Calculated properties

We ran r²SCAN on ZrTi7N8 (Fm-3m) and found that its spread of the SC gap Δ(k) over the FS (r2SCAN, incl. any SOC correction) is 35 %, its London penetration depth λ<sub>L</sub> in the clean limit is 37 nm, its intrinsic coherence length ξ<sub>0</sub> (r²SCAN, SOC-corrected where applicable) is 38 nm, its λ<sub>ep</sub>⟨(ħω)²⟩ in r²SCAN, including any correction for spin–orbit coupling is 1243 meV² and its r2SCAN logarithmically averaged phonon energy ħω_log, with the spin-orbit coupling correction if any is 31.2 meV.